{"compound": "C8H4N2", "space_group": "P21/c", "method": "DFT-LDA", "calculated band gap [eV]": 3.33}
{"compound": "NiAl12", "space_group": "Im-3, cubic", "system": "(001) surface plane, 11.2 Å thick film", "method": "r2SCAN meta-GGA", "average distance from each atom to its closest neighbor [Å]": 2.648, "distance between the top and bottom atomic planes of the slab [Å]": 10.21, "separation of the closest pair of atoms [Å]": 2.521}
{"compound": "Nd2Zn2Te", "space_group": "R-3m, rhombohedral", "method": "r2SCAN meta-GGA", "D_calc [g cm⁻³]": 6.95, "decomposition energy ΔEd (compound minus competing phases) [meV per atom]": 1, "electronic density of states at the Fermi level N(EF) [per eV per atom]": 0.81}
{"compound": "YIrSbO", "space_group": "P4/nmm", "method": "r2SCAN meta-GGA", "imaginary part of the dielectric constant due to interband transitions at 3 eV": 8.0, "imaginary part of the dielectric constant due to interband transitions at 5 eV": 9.5}
{"compound": "CdI2-type CoBr2", "method": "r2SCAN+U+rVV10", "average volume per atom [Å3/atom]": 24.7}
{"compound": "Sc2Ir", "space_group": "Fd-3m, cubic", "method": "TPSS", "remark": "doubtful: it includes the strain energy of another functional's geometry", "E_f [eV/atom]": -0.73}
{"compound": "RbScCr2O8", "space_group": "P-3m1, trigonal", "method": "r2SCAN meta-GGA", "frequency of the strongest IR mode [cm^-1]": 866, "integrated IR intensity (strongest peak) [km/mol]": 6905, "combined IR intensity of all vibrational modes [km/mol]": 12126, "highest longitudinal-optic (LO) polar mode frequency [cm^-1]": 1045}
{"compound": "SrPd2Ge", "space_group": "R-3m, rhombohedral", "method": "r2SCAN meta-GGA", "average Sr Bader charge [e]": 1.42, "average Pd Bader charge [e]": -0.67, "average Ge Bader charge [e]": -0.07}
{"compound": "ZnI2", "system": "2D sheet", "method": "r2SCAN meta-GGA", "mean in-plane stiffness (2D Young's modulus) [N/m]": 25.00}
{"compound": "Ti8CN4", "space_group": "R-3m", "system": "(0001) surface, ending in half a plane of C over 4 Ti", "method": "r2SCAN meta-GGA", "average surface stress (fxx + fyy)/2 (positive in tension) [N/m]": 1.0}
{"compound": "V2B3", "space_group": "Cmcm, orthorhombic", "system": "+2% uniaxial deformation along [100]", "method": "r2SCAN+rVV10", "DOS within ~0.2 eV of EF [states/eV per atom]": 0.389, "energy difference ΔE with respect to the unstrained lattice [meV per atom]": 4.716, "applied uniaxial stress (σ > 0 for tension) [GPa]": 9.011}
{"compound": "YSc2PtGa3Ge2", "space_group": "Amm2, orthorhombic", "method": "r2SCAN meta-GGA", "intensity reflection coefficient at 450 nm [%]": 55, "intensity reflection coefficient at 550 nm [%]": 53, "intensity reflection coefficient at 633 nm [%]": 52, "intensity reflection coefficient at 650 nm [%]": 52}
{"compound": "Sr5VSb4", "space_group": "P1, triclinic", "method": "r2SCAN meta-GGA", "magnetization M [μB/atom]": 0.02}
{"compound": "TaS3", "space_group": "P21/m, monoclinic", "method": "r2SCAN + SOC", "remark": "The undoped crystal's own electrons and holes change the coefficient by 10 μV/K or more up to 10¹⁹ per cm³ at 300 K, up to 10²⁰ at 600 K and up to 10²⁰ at 900 K, and the second set's often at heavier doping and lower temperature too. Those values, of which some even have their sign reversed, hang on the gap, and on giving electrons and holes the same relaxation time. r2SCAN usually makes a gap too narrow. HSE06 gives these bands a gap of 0.49 eV", "σ/τ at zero doping and T = 300 K [×10¹⁸ per Ω m s]": 0.15, "σ/τ at zero doping and T = 600 K [×10¹⁸ per Ω m s]": 1.7, "σ/τ at zero doping and T = 900 K [×10¹⁸ per Ω m s]": 4.3}
{"compound": "wurtzite AlN", "space_group": "P63mc, hexagonal", "system": "Mo_Al", "method": "r2SCAN with HSE06 band edges", "trap level Et − Ev (3+/2+) [eV]": 1.26, "trap depth Ec − Et (3+/2+) [eV]": 4.34, "trap level Et − Ev (2+/+) [eV]": 1.82, "trap depth Ec − Et (2+/+) [eV]": 3.78, "trap level Et − Ev (+/0) [eV]": 3.98, "trap depth Ec − Et (+/0) [eV]": 1.62}
{"compound": "amorphous Ge36Ag25Te31S8", "method": "r2SCAN+rVV10", "remark": "a learned potential made the glass", "material density [g cm⁻³]": 6.223, "modulus of elasticity [GPa]": 38.429, "mean coordination number": 4.283, "average bond length [Å]": 2.719, "ΔE_form [eV/atom]": 0.032}
{"compound": "Ag2GeTe2S", "space_group": "Cmc21", "method": "HSE06 hybrid DFT", "calculated smallest direct gap [eV]": 0.86, "calculated band gap with SOC [eV]": 0.57}
{"compound": "Rb2RuCl2F4", "space_group": "C2/m, monoclinic", "method": "HSE06 hybrid DFT", "calculated smallest direct gap [eV]": 2.24}
{"compound": "Cr0.067Zn0.933Te", "space_group": "F-43m, cubic", "system": "random mixed crystal", "method": "r2SCAN+rVV10", "E_f [eV/atom]": -0.50}
{"compound": "NbNiB2", "space_group": "Pnma, orthorhombic", "method": "r2SCAN meta-GGA", "compressive thermal stress along a per unit temperature rise in a fixed cell at room temperature [MPa/K]": 6.0, "thermal pressure coefficient along the b axis at room temperature [MPa/K]": 4.6, "c-axis thermal pressure coefficient at room temperature [MPa/K]": 5.5}
{"compound": "CaHfSe3", "space_group": "Pnma, orthorhombic", "method": "r2SCAN meta-GGA", "D_calc [g cm⁻³]": 6.11, "cohesive energy per atom [eV/atom]": 4.99}
{"compound": "CuCr4GeS8", "space_group": "F-43m", "method": "r2SCAN + SOC", "orbital moment μL of Cu for spins parallel to the a axis [Bohr magnetons]": 0.007, "orbital moment μL of Cr for spins parallel to the a axis [Bohr magnetons]": -0.019}
{"compound": "wolframite InTaO4", "space_group": "P2/c", "method": "HSE06 hybrid DFT", "min. optical phonon freq. at Γ (imag. as negative) [cm^-1]": 109.4}
{"compound": "HoMo6S8", "space_group": "R-3", "method": "r2SCAN meta-GGA", "remark": "metallic, and in good metals electrons carry most of the heat", "K/μ": 2.05, "longitudinal elastic wave velocity (vl) [km/s]": 5.13, "transverse speed of sound [km/s]": 2.79, "mean sound speed [km/s]": 3.11, "Debye characteristic temperature [K]": 353, "κL,min [W/m·K]": 0.86}
{"compound": "argutite (GeO2)", "system": "Si_Ge", "method": "r2SCAN with HSE06 band edges", "trap level Et − Ev (+/0) [eV]": 0.22, "trap depth Ec − Et (+/0) [eV]": 3.51}
{"compound": "Sb6O5F8", "space_group": "P1, triclinic", "method": "r2SCAN+rVV10", "elastic tensor component C44 [GPa]": 6.6, "elastic tensor component C55 [GPa]": 11.7, "elastic tensor component C66 [GPa]": 8.0, "elastic tensor component C14 [GPa]": -4.1, "elastic tensor component C15 [GPa]": -3.2, "elastic tensor component C16 [GPa]": 4.7}
{"compound": "Ag(HF2)2F2", "space_group": "C2/m, monoclinic", "method": "r2SCAN+rVV10", "b-axis hole effective mass [m₀]": 3.1, "hole mass along the a-axis [m₀]": 3.7}
{"compound": "GaSbS3", "space_group": "P21/c, monoclinic", "method": "r2SCAN+rVV10", "Ga 4s orbital occupancy per atom": 1.0, "VBM-referenced center of mass of the occupied Ga 4s partial DOS [eV]": -7.25, "Ga 4p orbital occupancy per atom": 1.7, "Sb 5s orbital occupancy per atom": 1.8, "VBM-referenced center of mass of the occupied Sb 5s partial DOS [eV]": -7.88, "Sb 5p orbital occupancy per atom": 2.4}
{"compound": "CaRh6Si3As", "space_group": "P-6m2, hexagonal", "method": "r2SCAN meta-GGA", "elastic shear modulus [GPa]": 87, "modulus of elasticity [GPa]": 228}
{"compound": "pyrite-type OsO2", "method": "r2SCAN meta-GGA", "imaginary part of the dielectric constant due to interband transitions at 3 eV": 0.24, "imaginary part of the dielectric constant due to interband transitions at 5 eV": 6.5}
{"compound": "Sr2PdZn4Ge3", "space_group": "P-4m2, tetragonal", "method": "r2SCAN meta-GGA", "Re εr at 633 nm wavelength": 10, "imaginary relative permittivity (2nk) at 633 nm": 21}
{"compound": "PbSe(110) grown on CuAlS2(110)", "method": "r2SCAN+rVV10", "work of interfacial separation [J/m²]": 0.65, "shortest distance across the interface [Å]": 2.42, "interfacial dipole energy [eV]": -1.23}